Simulation summary

compound	symmetry	functional	result
monoclinic GaP3O9	No. 14	DFT (r2SCAN)	electron mass (at 18° from [10−1]) 0.53 m_e; electron mass (along [101]) 0.56 m_e; electron mass (along b) 0.59 m_e
BaAg2S2	P-3m1	DFT (r2SCAN)	electron mass (in the ab plane) 0.22 m_e; electron mass (along c) 0.25 m_e
monoclinic Na2Sc2VO6	No. 12	r2SCAN+U	electron mass (at 9° from c) 11 m_e; electron mass (at 9° from the normal to the bc plane) 16 m_e; electron mass (along b) 22 m_e
monoclinic Sr2ZnSbAs	No. 11	r2SCAN+rVV10	electron mass (along b) 0.49 m_e; electron mass (at 5° from the normal to the bc plane) 0.53 m_e; electron mass (at 5° from c) 1.1 m_e
orthorhombic Rb2VCl6	No. 71	r2SCAN+U+rVV10	electron mass (along a) 1.4 m_e; electron mass (along b) 2.7 m_e; electron mass (along c) 10 m_e
orthorhombic BaCa2RhO5	No. 71	DFT (r2SCAN)	electron mass (along a) 1.4 m_e; electron mass (along b) 5.7 m_e; electron mass (along c) 40 m_e
K4Ce3PuS8	R-3m	r2SCAN+rVV10	electron mass (in the ab plane) 11 m_e
rhombohedral BaV(SO4)2	No. 148	r2SCAN+U	electron mass (in the ab plane) 11 m_e; electron mass (along c) 10 m_e